Simulation summary

zincblende aluminum nitride | SCAN | volume of the unit cell (Z = 4): 82.96 Å³
Zr3NiIr2ZnIn2 [Amm2] | r²SCAN | unit cell volume: 321.1 Å³ | number of formula units Z: 2
hcp lanthanum [P63/mmc] | PET-OMat-S (machine-learned potential) | volume of the conventional unit cell: 75.29 Å³ | number of atoms in the cell: 2
ordered Ba0.6Sr0.4TiO3 [C2/m] | rVV10 | conventional cell volume (50 atoms): 640.0 Å³